First-principles data

tetragonal ordered Mg0.5Zn0.5Te (space group P-4m2) | revPBE+D3 | unit cell volume 125.0 Å³ | number of atoms in the cell 4 | volume per atom 31.25 Å³
monoclinic TiZrHf2S8 (space group P2/m) | LDA | volume of the conventional unit cell 238.9 Å³ | number of formula units Z 1
Ni2PbGa2 (space group P63/mmc) | MACE-MPA-0 (machine-learned potential) | conventional cell volume 175.7 Å³ | number of atoms in the cell 10
orthorhombic W6B3C (space group Amm2) | r2SCAN+SOC | volume of the conventional unit cell 228.6 Å³ | number of formula units Z 2
LiMgCu2P2 (space group P-3m1) | PBE | conventional cell volume 85.80 Å³ | number of formula units Z 1
monoclinic MgSrAsO4F (space group C2/c) | SevenNet-l3i5 (machine-learned potential) | conventional cell volume (32 atoms) 435.0 Å³
Sr3ZrTi2O9 (space group P-3m1) | LDA | volume of the conventional unit cell 182.9 Å³ | number of formula units Z 1
orthorhombic AlRuTa2 (space group Immm) | HSE06 | conventional cell volume 126.8 Å³ | number of formula units Z 2
B1 ZrN | RPBE | unit cell volume 98.52 Å³ | number of formula units Z 4
tetragonal TiYSi (space group P4/nmm) | PBEsol | volume of the unit cell (6 atoms) 119.7 Å³ | volume per atom 19.95 Å³
orthorhombic Sn4PdRhCa2 (space group Amm2) | r2SCAN | unit cell volume 363.2 Å³ | number of atoms in the cell 16
orthorhombic CrNb3 (space group Immm) | HSE06 | conventional cell volume (Z = 2) 130.1 Å³ | volume per atom 16.27 Å³
LaTiCu2Ga (space group I-4m2) | HSE06 | unit cell volume (Z = 2) 189.5 Å³
rhombohedral TiCrN2 (space group R-3m) | r2SCAN | unit cell volume (hexagonal axes) 110.0 Å³ | number of formula units Z 3
monoclinic Ga2InLaO6 (space group C2/c) | r2SCAN | unit cell volume 532.4 Å³ | number of atoms in the cell 40 | volume per atom 13.31 Å³
C6H6N2O2S (space group P-1) | r2SCAN+rVV10 | cell volume (Z = 2) 341.6 Å³